Q: What does r2SCAN give for Tb2O3 (space group Ia-3)?
A: The isochoric heat capacity (50 K) is 18.5 J/(mol K), the isochoric heat capacity (100 K) is 45.5 J/(mol K), the isochoric heat capacity (200 K) is 84.0 J/(mol K), the isochoric heat capacity (298 K) is 102.0 J/(mol K), the isochoric heat capacity (600 K) is 118.0 J/(mol K) and the isochoric heat capacity (1000 K) is 122.5 J/(mol K).
Experimentally, Tb2O3 (Ia-3) has a heat capacity of 115.9 J/(mol K) (298 K).

Task: estimate the r2SCAN result for Ni₂CuAuZn₄ (space group R3̄m).
Answer: energy above hull 44 meV/atom, cohesive energy 2.98 eV/atom, states at Fermi level 0.37 per eV per atom, unenhanced Sommerfeld coefficient 7.04 mJ/(mol K²), density 10.36 g/cm³ and formation energy with spin-orbit coupling -0.177 eV/atom

Q: What does r2SCAN give for KV₂TeO₈ (space group C2/m)?
A: The energy above hull is 53 meV/atom, the cohesive energy is 4.97 eV/atom, the states at Fermi level is 0.20 per eV per atom, the unenhanced Sommerfeld coefficient is 5.6 mJ/(mol K²), the density is 3.42 g/cm³ and the formation energy with spin-orbit coupling is -2.034 eV/atom.

Q: What does PBEsol+DMFT give for cubic perovskite BaMoO₃?
A: The electronic heat capacity coefficient γ is 8.240 mJ/(mol K²).

Q: What does PBEsol+DMFT give for BaRuO₃ (space group P6₃mc) (+3% biaxial strain parallel to (101̄0))?
A: The electronic heat capacity coefficient γ is 17.175 mJ/(mol K²).

Q: What does r2SCAN+U give for CaEuFeNbO₆ (space group F4̄3m)?
A: The energy above hull is 89 meV/atom, the states at Fermi level is 0.14 per eV per atom, the unenhanced Sommerfeld coefficient is 3.3 mJ/(mol K²) and the density is 5.88 g/cm³.

Q: What does PBEsol+DMFT give for Ti₃Bi (space group P6₃/mmc)?
A: The electronic heat capacity coefficient γ is 23.420 mJ/(mol K²).

Q: What does r2SCAN+rVV10 give for Hg₄SeS₃ (space group Pmn2₁)?
A: The energy above hull is 42 meV/atom, the cohesive energy is 2.07 eV/atom, the states at Fermi level is 0.004 per eV per atom, the unenhanced Sommerfeld coefficient is 0.064 mJ/(mol K²), the density is 7.68 g/cm³ and the formation energy with spin-orbit coupling is -0.215 eV/atom.

Q: What does r2SCAN+rVV10 give for amorphous Ge24As7Se40Te29 (remark: a learned potential made the glass)?
A: The vibrational entropy at 300 K is 5.18 k_B per atom and the zero-point energy is 25.0 meV/atom.

Q: What does PBEsol+DMFT give for V4In2CO (space group P-3m1)?
A: The electronic heat capacity coefficient γ is 13.872 mJ/(mol K²).

Q: What does r2SCAN give for Y4ScS5 (space group I4/mmm)?
A: The energy above hull is 22 meV/atom, the cohesive energy is 5.74 eV/atom, the states at Fermi level is 0.48 per eV per atom, the unenhanced Sommerfeld coefficient is 11.3 mJ/(mol K²) and the density is 4.54 g/cm³.

Task: estimate the r2SCAN result for Fe₃NiRh₆ (space group P2₁/m).
Answer: energy above hull 69 meV/atom, cohesive energy 5.21 eV/atom, states at Fermi level 0.80 per eV per atom, unenhanced Sommerfeld coefficient 18.9 mJ/(mol K²) and density 10.63 g/cm³

Q: What does r2SCAN give for LaNi₉Si₃ (space group C2/m)?
A: The energy above hull is 102 meV/atom, the cohesive energy is 5.01 eV/atom, the states at Fermi level is 0.61 per eV per atom, the unenhanced Sommerfeld coefficient is 18.6 mJ/(mol K²) and the density is 7.86 g/cm³.

Task: estimate the r2SCAN result for A15 Nb₃Rh.
Answer: energy above hull 0.0 meV/atom, cohesive energy 6.50 eV/atom, states at Fermi level 0.56 per eV per atom, unenhanced Sommerfeld coefficient 5.24 mJ/(mol K²) and density 9.29 g/cm³

Task: estimate the r2SCAN, harmonic result for Ni₂Ga₃ (space group P3̄m1) (element: Ni).
Answer: ratio of the lowest phonon gap's upper edge to its lower (1 if there is no gap) by r2SCAN 1, zero-point energy by r2SCAN 32.8 meV per atom, vibrational entropy at 298 K by r2SCAN 157.0 J/(mol K), mean frequency of Ni's vibrations by r2SCAN 193 cm⁻¹, mean force constant of Ni by r2SCAN 139 N/m and root-mean-square displacement of Ni along one axis at 0 K by r2SCAN 0.0409 Å

Q: What does r2SCAN give for Ge(PO₄)F (space group Pnma)?
A: The vibrational entropy (50 K) is 4.2 J/(mol K), the vibrational entropy (100 K) is 21.0 J/(mol K), the vibrational entropy (200 K) is 63.7 J/(mol K), the vibrational entropy (298 K) is 102.9 J/(mol K), the vibrational entropy (600 K) is 196.7 J/(mol K) and the vibrational entropy (1000 K) is 277.9 J/(mol K).

Q: What does PBEsol+DMFT give for Ni4ZnAl3 (space group P4/mmm)?
A: The electronic heat capacity coefficient γ is 9.584 mJ/(mol K²).

Task: estimate the r2SCAN result for Y3Ni2Rh2Si4 (space group Immm).
Answer: energy above hull 0.0 meV/atom, cohesive energy 5.68 eV/atom, states at Fermi level 0.42 per eV per atom, unenhanced Sommerfeld coefficient 11.0 mJ/(mol K²) and density 6.16 g/cm³

Task: estimate the r2SCAN result for AgLaF₄ (space group P4/mmm).
Answer: entropy at 298.15 K 189.30 J/(mol K)

Task: estimate the r2SCAN+rVV10 result for Pt₂AuBi₈ (space group C2/m).
Answer: energy above hull 125 meV/atom, cohesive energy 3.34 eV/atom, states at Fermi level 0.46 per eV per atom, unenhanced Sommerfeld coefficient 11.9 mJ/(mol K²), density 12.33 g/cm³ and formation energy with spin-orbit coupling 0.018 eV/atom

Q: What does PBEsol+DMFT give for PdZnO₂ (space group R3̄m) (+1.8% shear deformation between [11̄00] and [0001])?
A: The electronic heat capacity coefficient γ is 6.720 mJ/(mol K²).

Task: estimate the r2SCAN+rVV10 result for MnNbSe₄ (space group P2/m).
Answer: energy above hull 58 meV/atom, cohesive energy 4.30 eV/atom, states at Fermi level 0.35 per eV per atom, unenhanced Sommerfeld coefficient 4.98 mJ/(mol K²) and density 5.74 g/cm³

Q: What does r2SCAN give for Na₂PtH₄ (space group I4/mmm)?
A: The vibrational entropy (50 K) is 18.9 J/(mol K), the vibrational entropy (100 K) is 49.7 J/(mol K), the vibrational entropy (200 K) is 99.4 J/(mol K), the vibrational entropy (298 K) is 135.8 J/(mol K), the vibrational entropy (600 K) is 217.7 J/(mol K) and the vibrational entropy (1000 K) is 291.2 J/(mol K).

Q: What does r2SCAN give for Li₄RuTcO₆ (space group C2)?
A: The vibrational entropy (50 K) is 6 J/(mol K), the vibrational entropy (100 K) is 31 J/(mol K), the vibrational entropy (200 K) is 112 J/(mol K), the vibrational entropy (298 K) is 192 J/(mol K), the vibrational entropy (600 K) is 370 J/(mol K) and the vibrational entropy (1000 K) is 516 J/(mol K).